First-principles data

## La4Ge2N (Cmce)
r²SCAN results
absorptive part ε2 of the interband dielectric function averaged from 800 to 2500 nm: 14